C12H12N4S2 in P-1 by r²SCAN+rVV10 → n(C 2p) per atom summed over filled states 2.6, normalized first moment of the occupied C 2p projected density of states about the VBM -5.34 eV, n(H 1s) per atom summed over filled states 0.6, normalized first moment of the occupied H 1s projected density of states about the VBM -6.78 eV, n(N 2p) per atom summed over filled states 3.7, normalized first moment of the occupied N 2p projected density of states about the VBM -5.29 eV
Y2Hf4C3N3 in P2/m, periodic 1/1 multilayer by PET-OMat-S (machine-learned potential) → V/N 13.1 Å^3/atom
X1-Y2SiO5, p-type carriers by r²SCAN + spin-orbit coupling → thermopower S with 1e+18 carriers/cm³ at 300 K 708 uV/K, thermopower S with 1e+19 carriers/cm³ at 300 K 510 uV/K, thermopower S with 1e+20 carriers/cm³ at 300 K 311 uV/K, thermopower S with 1e+21 carriers/cm³ at 300 K 113 uV/K
gadolinium chromium chloride GdCrCl6 in C2 by r²SCAN+U+rVV10 → depth of the opposite-spin VBM below the overall VBM 0.23 eV, CBM offset between the two spin channels 1.12 eV